{"compound": "WRe6B3", "space_group": "P63mc", "method": "r²SCAN", "unit cell volume [Å³]": 240.4, "number of atoms in the cell": 20}
{"compound": "thallium gallium selenide", "space_group": "I222", "method": "GGA-PBE", "unit cell volume (16 atoms) [Å³]": 438.8}
{"compound": "Tl6NbAsSe8", "space_group": "P-43m", "method": "GGA-PBE", "unit cell volume (Z = 1) [Å³]": 518.0}
{"compound": "ditin trisulfide", "space_group": "C2/m", "method": "r²SCAN", "unit cell volume (Z = 4) [Å³]": 491.8}